formula	symmetry	method	remark	result
ScAsTe	P4/nmm, tetragonal	HSE06	-	volume of the unit cell (Z = 2) 131.8 Å³; volume per atom 21.97 Å³
BaW$_{2}$O$_{6}$(TeO$_{3}$)	Pnma, orthorhombic	r2SCAN	-	unit cell volume (Z = 4) 775.8 Å³
GeBiIn$_{3}$Te$_{7}$	P3m1, trigonal	LDA	-	cell volume V (12 atoms) 351.4 Å³
Zr$_{3}$HfSe$_{8}$	Pmm2, orthorhombic	GFN1-xTB (tight binding)	doubtful: it relaxed to a cell whose proportions differ from the given one's by over 8%	volume of the conventional unit cell (12 atoms) 302.5 Å³
MgHg$_{2}$Te$_{3}$	Cmc2$_{1}$, orthorhombic	PBEsol	-	unit cell volume 818.8 Å³; number of formula units Z 4
tetragonal Mn$_{2}$B	I4/mcm, tetragonal	r2SCAN0	-	volume of the unit cell 143.0 Å³; number of atoms in the cell 12
LaCo$_{4}$Ga	Cmmm, orthorhombic	HSE06	-	conventional cell volume (12 atoms) 199.7 Å³
CsRb$_{2}$LaI$_{6}$	R3, rhombohedral	r2SCAN	-	volume of the conventional unit cell (hexagonal axes, 30 atoms) 1699 Å³
BaCuThPS2	Cmcm	HSE06	-	unit cell volume (Z = 4) 595.7 Å³
Sn$_{7}$Sb$_{2}$Te$_{2}$	R-3m, rhombohedral	PBEsol	-	cell volume (hexagonal axes) 962.3 Å³; number of formula units Z 3; volume per atom 29.16 Å³
Cd$_{5}$S$_{4}$Se	R3m, rhombohedral	Stillinger-Weber (force field)	-	volume of the conventional unit cell (hexagonal axes) 761.6 Å³; number of formula units Z 3; volume per atom 25.39 Å³
PtGe	P6$_{3}$/mmc, hexagonal	HSE06	-	unit cell volume (Z = 2) 68.13 Å³; volume per atom 17.03 Å³
KScSSe	R3m, rhombohedral	r2SCAN	-	cell volume (hexagonal axes) 294.9 Å³; number of formula units Z 3; volume per atom 24.57 Å³
AlYAu$_{2}$	Fm-3m, cubic	HSE06	-	volume of the conventional unit cell (Z = 4) 313.1 Å³; volume per atom 19.57 Å³
BaSO3	P21/m	PBEsol	-	volume of the conventional unit cell 159.6 Å³; number of formula units Z 2
Rh$_{2}$CoAl$_{3}$	Cmmm, orthorhombic	SevenNet-0 (machine-learned potential)	-	unit-cell volume 156.2 Å³; number of formula units Z 2